Computed values

| Formula | Space group | Method | Remark | Magnetic moment [μB/formula unit] |
|---|---|---|---|---|
| FeOCl (ferric oxychloride) | No. 59 | optB88-vdW | not the ground state | 4.19 |